{"compound": "orthorhombic Ru5Rh7", "space_group": "Cmmm", "system": "99Ru Mössbauer spectrum", "method": "DFT (r2SCAN)", "average isomer shift relative to Ru metal [mm/s]": -0.02}
{"compound": "tetragonal Ti5VRu4", "space_group": "P4/mmm", "system": "99Ru Mössbauer spectrum", "method": "DFT (r2SCAN)", "average isomer shift relative to Ru metal [mm/s]": 0.03}